Simulation summary

Calculations on LiMgPdSn-type CoFeCrGe with DFT-PBEsol yield an electronic density of states near the Fermi level (within about 0.2 eV) of 0.731 states/eV per atom, a mean magnitude of the group velocity on the Fermi surface of 1.406 10⁵ m/s, a spin polarization near EF of 98.45 %, a Hill-averaged shear modulus GH of 65.87 GPa, an E_Hill of 181.1 GPa and an elastic stiffness constant C11 of 267.7 GPa.
Calculations on the (0001) surface of hexagonal BN (top layer BN, then BN) with r2SCAN+rVV10 yield an outward relaxation of surface B atoms relative to the slab center of 0.02 Å and an outward relaxation of surface N atoms relative to the slab center of 0.02 Å.